crystal  space group  theory  remark  result
Ac2MgSiO6  #225  DFT-HSE06  -  conventional cell volume 462.0 Å³; number of atoms in the cell 40
Tl9BiTe6  I4/m  r²SCAN+rVV10  -  conventional cell volume (Z = 2) 1038 Å³
Sc2Fe2Al  Immm  DFT-r2SCAN  -  conventional cell volume 169.4 Å³; number of formula units Z 2
Mo2Si  #139  DFT-PBEsol  -  conventional cell volume (Z = 2) 85.29 Å³
RbAgInCl6  #5  r²SCAN+D3(BJ)-ATM  -  conventional cell volume 548.1 Å³; number of formula units Z 2
BaPtH6  #166  r²SCAN+rVV10  -  conventional cell volume (hexagonal axes) 284.2 Å³; number of atoms in the cell 24
Mg2Mn2Ti  #139  WC  doubtful  conventional cell volume (10 atoms) 158.0 Å³; volume per atom 15.80 Å³
NbWCl6F2  #44  r²SCAN+rVV10  -  conventional cell volume (20 atoms) 469.6 Å³
K2Na9LiAl2As6  #1  DFT-r2SCAN  -  conventional cell volume (20 atoms) 477.6 Å³; volume per atom 23.88 Å³
Tl2SnS3  #63  DFT-r2SCAN  -  conventional cell volume 678.7 Å³; number of formula units Z 4; volume per atom 28.28 Å³
Y3MoN5  #186  DFT-r2SCAN  -  conventional cell volume 272.5 Å³; number of atoms in the cell 18; volume per atom 15.14 Å³
V4Au2CN  #164  DFT-PBEsol  -  conventional cell volume 96.15 Å³; number of atoms in the cell 8; volume per atom 12.02 Å³